Simulation summary

r2SCAN gives Cs2LiTbF6 (Fm-3m, #225) a unit-cell volume (40 atoms) of 684.4 Å³.
PBEsol gives In9AlGa2N12 (P31m, #157) a unit-cell volume of 343.3 Å³ and a number of atoms in the cell of 24.
r2SCAN predicts that NiIrZn2 (P4/mmm, #123) has a unit-cell volume of 50.72 Å³ and a number of formula units Z of 1.
r2SCAN gives Rb3Au3As2 (R-3m) a unit-cell volume (hexagonal axes) of 729.1 Å³ and a number of atoms in the cell of 24.